DFT results

[r²SCAN] Ta6PtIn (Pm-3): energy above the ground-state hull = 82 meV per atom, crystal binding energy relative to isolated atoms = 7.15 eV/atom, N(E_F) = 1.32 per eV per atom, Sommerfeld parameter γ from the bare DOS at E_F = 24.88 mJ/(mol K²), mass density = 16.22 g cm⁻³, heat of formation with spin-orbit effects included = -0.193 eV/atom
[r²SCAN] Ti2TeS2 (P21/m, monoclinic): energy above the ground-state hull = 53 meV per atom, crystal binding energy relative to isolated atoms = 4.87 eV/atom, N(E_F) = 0.39 per eV per atom, Sommerfeld parameter γ from the bare DOS at E_F = 4.55 mJ/(mol K²), mass density = 4.40 g cm⁻³, heat of formation with spin-orbit effects included = -1.356 eV/atom